Computed values

Q: What does r²SCAN+U+rVV10 give for SrCa2MnCl8 in P2/m?
A: The effective density of states in the valence band at 300 K is 4.2e+20 per cm³, the ΔE to next VB (same spin) is 0.03 eV and the absolute energy difference between the majority- and minority-spin VBMs is 0.63 eV.

Task: estimate the r2SCAN meta-GGA result for the lithium europium oxide LiEuO2 in Pnma, orthorhombic.
Answer: effective density of states in the valence band at 300 K 4.4e+19 per cm³, ΔE to next VB (same spin) 0.03 eV and absolute energy difference between the majority- and minority-spin VBMs 1.37 eV

Task: estimate the r2SCAN meta-GGA result for the barium vanadium sulfide BaVS3 in Pnma, orthorhombic.
Answer: effective density of states in the valence band at 300 K 5.2e+20 per cm³, ΔE to next VB (same spin) 0.00 eV and absolute energy difference between the majority- and minority-spin VBMs 0.53 eV

Q: What does r²SCAN+U give for ZnMnCr2O6 in R3?
A: The effective density of states in the valence band at 300 K is 1.6e+21 per cm³, the ΔE to next VB (same spin) is 0.00 eV and the absolute energy difference between the majority- and minority-spin VBMs is 1.13 eV.